Simulation summary

Q: What does r2SCAN+rVV10 give for a cubic ZnS(110)/SbI3(01-12) stack, lattice match 3?
A: The W_sep is 0.200 J/m2, the minimum interfacial distance is 2.79 angstrom and the dipole-induced potential shift at the interface is 0.297 eV.